According to DFT-HSE06, the S 2p3/2 core level of Cu2SiS3 (space group Cmc21) has an EB referred to the valence-band maximum (VBM) of 161.79 eV.
According to DFT-r2SCAN, Sr8Ga3N8 (space group C2/m) has an elastic stiffness C44 of 34.9 GPa, an elastic stiffness C55 of 31.4 GPa, an elastic stiffness C66 of 38.6 GPa, an elastic stiffness C15 of 10.8 GPa, an elastic stiffness C25 of -3.3 GPa and an elastic stiffness C35 of 4.8 GPa.
At the DFT-HSE06 level, Al2Mn2LaC (space group P4/mmm, tetragonal) shows an electronic DOS in a window of about ±0.4 eV centered on the Fermi energy of 0.361 states/eV per atom, a degree of spin polarisation around EF of -4.79 % and a largest atomic spin magnetic moment of 3.414 Bohr magnetons.
According to DFT-r2SCAN, In3Ga3P5Bi (space group Cm, monoclinic) has an atomic volume of 24.7 Å³ per atom.
According to DFT-r2SCAN, Bi2HoO4Cl (space group P4/mmm, tetragonal) (at 300 K) has a median phonon group velocity (heat-carrying modes, minimum-κ direction) of 1.2 km s⁻¹ and a median lifetime of phonons carrying heat along the worst-conducting direction of 24 ps.
At the r2SCAN+rVV10 level, TaK2CsTe4 (space group I-42m, tetragonal) shows an atomic volume of 40.8 Å³ per atom.
According to DFT-r2SCAN, Hf4CaS8 (space group R-3m, rhombohedral) has a unit cell dimension a of 7.224 angstrom and a c of 19.97 angstrom.
According to DFT-r2SCAN, VTi2 (space group P2_1/m, monoclinic) has a V-site Vzz of -1.39 ×10²¹ V/m², a η of the EFG at V of 0.98, a magnitude of CQ(V) of 1.75 MHz and a highest zero-field quadrupole resonance frequency of the V nuclei of 0.337 MHz.
At the r2SCAN+rVV10 level, the Si(111) (Fd-3m)/SiC2N4(110) (Pn-3m) interface, coincidence cell 2 shows a W_sep of 0.816 J/m2, a minimum distance across the interface d_min of 1.76 angstrom and an interfacial dipole energy of -1.01 eV.
At the r2SCAN+SOC level, GdKP4O12 (space group C2/c, monoclinic) shows a total spin magnetisation (μ₀M_spin) of 0.34 T.
At the r2SCAN+rVV10 level, RbSbTe2 (space group R-3m, rhombohedral) shows an electron effective mass m* of 0.18 m0.
At the DFT-r2SCAN level, CuCoZr (space group Cmcm, orthorhombic) shows a Zr-site Vzz of 3.79 ×10²¹ V/m², a η of the EFG at Zr of 0.31, a magnitude of CQ(Zr) of 16.1 MHz, a highest zero-field quadrupole resonance frequency of the Zr nuclei of 4.74 MHz, a Co-site Vzz of -1.62 ×10²¹ V/m² and a η of the EFG at Co of 0.50.